## Cs₂AlBr₅ (P4/mmm, no. 123)
PBEsol results
volume of the unit cell: 296.8 Å³
number of formula units Z: 1

## MoWO4Cl4 (Pm)
rVV10 results
volume of the unit cell (10 atoms): 240.9 Å³

## In2BiAs (P-4m2)
HSE06 results
volume of the conventional unit cell (4 atoms): 132.7 Å³

## TaNbSb₂ (Imm2, no. 44)
PBEsol results
unit-cell volume: 165.5 Å³
number of formula units Z: 2